Computed values

Crystal  Symmetry  Method  Energy of the FM state above the lowest magnetic order (collinear or noncollinear) [meV per magnetic atom]
Fe2 Ge1 O5  P-1  r²SCAN+U  48